Al4Te2SeS (space group R3m) by r2SCAN+D3(BJ) -> lowest optical phonon at the zone centre (negative if imaginary) 20.90 cm⁻¹